DFT results

We ran r2SCAN+rVV10 on Cs2Pd2NpTe4 (space group C2/m) and found that its quadrupole coupling size (Pd) is 132 MHz and its highest NQR line (Pd) is 35.6 MHz.

We ran DFT-r2SCAN on 2H-BaNiO3 (+1% biaxial strain parallel to (0001)) and found that its electron effective mass is 1.55 electron masses.

We ran PET-OMat-S+D3(BJ) (machine-learned potential) on H2 N1 Na1 (space group P-42_1m) (-0.5% biaxial strain parallel to (001)) and found that its lowest optical phonon at the zone centre (negative if imaginary) is 143.5 cm⁻¹.

When Ni3 P2 Se8 (space group P-3m1) is calculated with r2SCAN+rVV10, the vibrational free energy (50 K) is 35 meV/atom, the vibrational free energy (100 K) is 30 meV/atom, the vibrational free energy (200 K) is 9 meV/atom, the vibrational free energy (298 K) is -21 meV/atom, the vibrational free energy (600 K) is -157 meV/atom and the vibrational free energy (1000 K) is -395 meV/atom.

When a vacancy on the Se sublattice in B1 O2 Se1 Y1 (space group Cmc2_1) is calculated with DD-RSH-CAM (remark: further charges may be stable), the transition level above valence band (+2/+1) is 2.36 eV, the transition level below conduction band (+2/+1) is 1.95 eV, the transition level above valence band (+1/0) is 3.24 eV and the transition level below conduction band (+1/0) is 1.07 eV.

We ran r2SCAN+rVV10 on C19H12BrN (space group P-1) and found that its mean Bader charge (C) is 0.04 e, its mean Bader charge (H) is 0.06 e, its mean Bader charge (N) is -1.28 e and its mean Bader charge (Br) is -0.12 e.

We ran r2SCAN + spin-orbit coupling on rock-salt InN (space group Fm-3m) and found that its valence spin splitting is 0.00 meV, its valence spin splitting coefficient α is 0.00 eV Å, its conduction spin splitting is 0.00 meV and its conduction spin splitting coefficient α is 0.00 eV Å.

When Co1 Mo4 Ta1 (space group Cmmm) is calculated with EAM (force field), the shear modulus (Hill average) is 96.20 GPa, the Young's modulus (Hill average) is 251.0 GPa, the Poisson's ratio (Hill average) is 0.304, the longitudinal speed of sound in a polycrystal is 5.530 km/s, the transverse speed of sound in a polycrystal is 2.933 km/s and the elastic Debye temperature is 392.0 K.

We ran r2SCAN+rVV10 on Ca1 Se8 Sr3 Y3 (space group R-3m) and found that its unscreened plasma energy of free electrons is 2.42 eV, its least unscreened plasma energy over polarisations is 2.33 eV, its lowest plasmon is 0.97 eV, its width of clear window above plasmon is 0.14 eV, its sunlight absorbed by an opaque piece is 79 % and its daylight through a 10 nm film is 91 %.

We ran DFT-r2SCAN on La2Cu2O2TeSe (space group P4mm) and found that its electron density of states mass is 0.73 m_e, its effective density of conduction states at 300 K is 1.6e+19 per cm³, its distance to the next conduction band is 0.21 eV, its hole mass is 0.67 m_e, its hole density of states mass is 1.8 m_e and its effective density of valence states at 300 K is 6.3e+19 per cm³.

We ran r2SCAN+rVV10 on As2 Fe1 O1 (space group Pmc2_1) and found that its volume is 19.1 Å³ per atom.

We ran DFT-r2SCAN on C3 Zr4 (space group C2/m) and found that its nearest neighbours (Zr–C) is 2.26 Å.

We ran r2SCAN+rVV10 on Au2 Pd1 Te4 (space group Imma) and found that its states at the Fermi level per eV per atom of its element (Pd 4d) is 0.35, its states at the Fermi level per eV per atom of its element (Au 5d) is 0.18, its states at the Fermi level per eV per atom of its element (Te 5s) is 0.026 and its states at the Fermi level per eV per atom of its element (Te 5p) is 0.65.

When holes in InP3O9 (space group Cc) is calculated with HSE06 + spin-orbit coupling (remark: The holes are so heavy that they may hop rather than move in bands, which the calculation assumes), the Seebeck coefficient at 300 K (doping 1e+18 per cm³) is 718 μV/K, the Seebeck coefficient at 300 K (doping 1e+19 per cm³) is 520 μV/K, the Seebeck coefficient at 300 K (doping 1e+20 per cm³) is 323 μV/K and the Seebeck coefficient at 300 K (doping 1e+21 per cm³) is 137 μV/K.

We ran r2SCAN+rVV10 on Au2 Bi1 Sn1 (space group Pmmn) and found that its permittivity at 633 nm (ε1) is -21 and its permittivity at 633 nm (ε2) is 20.

When ordered In0.5Ga0.5Sn (space group P4/mmm) is calculated with DFT-r2SCAN, the width of hyperbolic range is 0.00 eV and the mean interband ε2 from 800 to 2500 nm is 46.

When amorphous Si63Al28La9 oxide is calculated with a learned potential, the density is 2.719 g/cm³, the number density is 69.035 atoms/nm³ and the mean coordination of the cations is 4.300.

When P63/mmc Mg(10-10) on I41/amd TiO2(101) is calculated with r2SCAN+rVV10, the shortest distance across is 1.94 Å and the interface dipole is -1.30 eV.

When Cd1 O1 (space group P6_3/m) is calculated with DFT-r2SCAN, the elastic constant (C11) is 95.2 GPa, the elastic constant (C12) is 67.1 GPa, the elastic constant (C13) is 80.1 GPa, the elastic constant (C33) is 114 GPa and the elastic constant (C44) is 10.4 GPa.

When Li5CuO4 (space group C2/m) is calculated with r2SCAN+D3(BJ) (remark: without LO-TO splitting), the highest zone-center phonon is 675 cm⁻¹.

We ran r2SCAN+rVV10 with HSE06 band edges on Sn on Sb's site in Sr5Al2Sb6 (space group Pnma) (site 4c at 0.5 0.25 0.91) and found that its zero phonon line (electron capture at charge 0) is 1.01 eV, its relaxation energy (electron capture at charge 0) is 0.18 eV, its mean phonon energy (electron capture at charge 0) is 16 meV, its lower bound on the Huang Rhys factor (electron capture at charge 0) is 10.7, its classical barrier to nonradiative capture (electron capture at charge 0) is 0.98 eV and its emission peak if radiative (electron capture at charge 0) is 0.83 eV.

We ran r2SCAN+rVV10 on Ti(0001) in contact with YVO4(100) and found that its spacing is 0.97 Å.

When tetragonal NbRu(111) on top of orthorhombic HfGeTe4(010) is calculated with r2SCAN+rVV10, the shortest distance across is 2.69 Å and the interface dipole is 0.09 eV.

When BiVWO7 (space group P-1) is calculated with r2SCAN+rVV10, the volume is 12.7 Å³ per atom.